First-principles data

## Zr(0001)/SnO(001) (litharge structure)
r²SCAN+rVV10 results
spacing: 2.61 Å

## KLiMgTe<sub>2</sub> in P3m1
DFT (r2SCAN) results
magnetic moment: 0.00 μB/atom

## Bi<sub>2</sub>RuTiO<sub>6</sub> in R-3m, at 3 GPa
DFT-PBEsol results
volume: 12.1 Å³/atom

## MgHf2N2S2 in R-3m
hybrid DFT (HSE06) results
highest vibration at Γ, without the longitudinal shift, in HSE06: 614 cm⁻¹
strength of the strongest infrared line in HSE06: 4050 km/mol per formula unit
strength per volume of all the infrared lines in HSE06: 72.82 km/mol per Å³
share of the strongest infrared line in the strength of all, in HSE06: 53 %
frequency of the strongest infrared line in HSE06: 525 cm⁻¹

## luzonite-type In<sub>0.75</sub>Ga<sub>0.25</sub>As in P-43m, As on the In site, growth conditions giving the lowest defect formation energy
r²SCAN+rVV10 with HSE06 band edges results
remark: further charges may be stable
formation energy with Fermi level at valence band top (charge +2): 0.55 eV
formation energy with Fermi level at valence band top (charge +1): 0.86 eV

## RuPS in P2<sub>1</sub>/c, Ru vacancy, growth conditions giving the lowest defect formation energy
r²SCAN with HSE06 band edges results
remark: further charges may be stable
formation energy with Fermi level at valence band top (charge +4): 2.83 eV
formation energy with Fermi level at valence band top (charge +2): 2.74 eV
formation energy with Fermi level at valence band top (charge +1): 2.52 eV
formation energy with Fermi level at valence band top (charge 0): 3.20 eV
formation energy with Fermi level at valence band top (charge -1): 4.08 eV
formation energy with Fermi level at valence band top (charge -2): 5.19 eV

## FeCo2AlC in P4/mmm
DFT (r2SCAN) results
lowest optical phonon at the zone centre (negative if imaginary): 109.5 cm⁻¹

## ordered Mg<sub>0.2</sub>Hg<sub>0.8</sub>Se in P3m1
r²SCAN+rVV10 results
states at Fermi level with spin-orbit coupling: 0.00 per eV per atom

## BaVOF<sub>4</sub> in Fdd2, temperature: 300 K
r²SCAN+U results
frequency below which heat is carried in 100 nm grains (50%): 44 cm-1
frequency below which heat is carried in 100 nm grains (90%): 184 cm-1

## CuAl<sub>2</sub>Se<sub>4</sub> in I-4
DFT (LDA) results
bulk modulus: 48 GPa

## CaMoO<sub>3</sub> (110) in Pnma
DFT (r2SCAN) results
remark: perhaps lowered by a distortion
surface energy: 1.45 J/m2

## CaPd<sub>4</sub>Al in I4/mmm
DFT (r2SCAN) results
bulk modulus: 120 GPa

## C<sub>20</sub>H<sub>10</sub>BF<sub>2</sub>N<sub>3</sub>S<sub>4</sub> in P-1, S vacancy
DD-RSH-CAM results
transition level above valence band (+1/0): 0.89 eV
transition level below conduction band (+1/0): 2.60 eV

## KGaTe<sub>2</sub> (102) in I-42d
r²SCAN+rVV10 results
surface energy: 0.36 J/m2

## WGeSi in P-62m, in the RuGeSi lattice
hybrid DFT (HSE06) results
remark: doubtful
density of states within about 0.2 eV of the Fermi level: 0.415 states/eV per atom

## P63/mmc WS2(0001) on Pnma LaGaO3(110)
r²SCAN+rVV10 results
work of separation: 0.38 J/m²
shortest distance across: 3.05 Å
interface dipole: 0.04 eV

## NdPS (100) in Pnma, top layer P, then NdS
DFT (r2SCAN) results
work function: 3.66 eV

## CrIr3 in I4/mmm, (112) surface
RPBE results
adsorption energy of H by RPBE: -0.45 eV
adsorption energy of OH by RPBE: -0.02 eV
adsorption energy of H less that of OH by RPBE: -0.43 eV

## Y2Au5Ga3 in Cmc21
DFT (r2SCAN) results
volume: 19.3 Å³/atom

## CsFeMo2O8 in #164
r²SCAN+U results
field gradient Vzz (Cs): -3.92 ×10²¹ V/m²
field gradient's asymmetry (Cs): 0.00
quadrupole coupling size (Cs): 0.325 MHz
highest NQR line (Cs): 0.070 MHz
field gradient Vzz (Fe): -0.37 ×10²¹ V/m²
field gradient's asymmetry (Fe): 0.03

## Cu<sub>2</sub>InAlS<sub>2</sub>Te<sub>2</sub> in P1
PET-MAD-S 1.6 (machine-learned potential) results
bulk modulus: 60 GPa

## La<sub>3</sub>YAg<sub>4</sub> in P4/mmm
DFT (r2SCAN) results
unscreened plasma energy of free electrons: 4.60 eV
least unscreened plasma energy over polarisations: 4.03 eV
lowest plasmon: 11.00 eV
plasmonic quality −ε1/ε2 at 633 nm: 0.39
sunlight absorbed by an opaque piece: 41 %
daylight through a 10 nm film: 38 %

## In<sub>2</sub>Se<sub>2</sub>S in Cc
hybrid DFT (HSE06) results
computed least direct gap: 1.96 eV
computed band gap with spin-orbit coupling: 1.90 eV

## AgHg<sub>2</sub>GaTe<sub>4</sub> in I-42m
r²SCAN+rVV10 results
shear modulus: 15 GPa
Young's modulus: 41 GPa